## Sr2SnIrO6 [P21/c]
r²SCAN results
vibrational entropy at 50 K: 15 J/(mol K)
vibrational entropy at 100 K: 60 J/(mol K)
vibrational entropy at 200 K: 152 J/(mol K)
vibrational entropy at 298 K: 227 J/(mol K)
vibrational entropy at 600 K: 382 J/(mol K)
vibrational entropy at 1000 K: 504 J/(mol K)

## MoNiP8 [P-31c]
r²SCAN results
vibrational entropy at 50 K: 5 J/(mol K)
vibrational entropy at 100 K: 36 J/(mol K)
vibrational entropy at 200 K: 124 J/(mol K)
vibrational entropy at 298 K: 201 J/(mol K)
vibrational entropy at 600 K: 359 J/(mol K)
vibrational entropy at 1000 K: 483 J/(mol K)

## BiAs2S4 [P1]
r2SCAN+rVV10 results
vibrational entropy at 50 K: 42.0 J/(mol K)
vibrational entropy at 100 K: 98.0 J/(mol K)
vibrational entropy at 200 K: 187.6 J/(mol K)
vibrational entropy at 298 K: 249.2 J/(mol K)
vibrational entropy at 600 K: 366.1 J/(mol K)
vibrational entropy at 1000 K: 454.3 J/(mol K)

## LaCuMgS3 [P2_1/m]
r²SCAN results
vibrational entropy at 50 K: 16.8 J/(mol K)
vibrational entropy at 100 K: 58.2 J/(mol K)
vibrational entropy at 200 K: 133.2 J/(mol K)
vibrational entropy at 298 K: 186.6 J/(mol K)
vibrational entropy at 600 K: 286.8 J/(mol K)
vibrational entropy at 1000 K: 362.4 J/(mol K)

## Ag3Ga2AlSe6 [I-4]
r²SCAN results
vibrational entropy at 50 K: 91 J/(mol K)
vibrational entropy at 100 K: 204 J/(mol K)
vibrational entropy at 200 K: 370 J/(mol K)
vibrational entropy at 298 K: 479 J/(mol K)
vibrational entropy at 600 K: 683 J/(mol K)
vibrational entropy at 1000 K: 834 J/(mol K)

## SrMoN3 [P1]
r²SCAN results
vibrational entropy at 50 K: 7.5 J/(mol K)
vibrational entropy at 100 K: 27.5 J/(mol K)
vibrational entropy at 200 K: 68.0 J/(mol K)
vibrational entropy at 298 K: 101.5 J/(mol K)
vibrational entropy at 600 K: 175.0 J/(mol K)
vibrational entropy at 1000 K: 235.0 J/(mol K)

## YbBr2 (ytterbium dibromide) [Pbcn]
r2SCAN+rVV10 results
vibrational entropy at 50 K: 33.0 J/(mol K)
vibrational entropy at 100 K: 70.5 J/(mol K)
vibrational entropy at 200 K: 117.9 J/(mol K)
vibrational entropy at 298 K: 146.7 J/(mol K)
vibrational entropy at 600 K: 198.6 J/(mol K)
vibrational entropy at 1000 K: 236.7 J/(mol K)

## KCuHfSe2S [Cmcm]
r²SCAN results
vibrational entropy at 50 K: 29.4 J/(mol K)
vibrational entropy at 100 K: 84.6 J/(mol K)
vibrational entropy at 200 K: 168.6 J/(mol K)
vibrational entropy at 298 K: 223.8 J/(mol K)
vibrational entropy at 600 K: 325.8 J/(mol K)
vibrational entropy at 1000 K: 401.4 J/(mol K)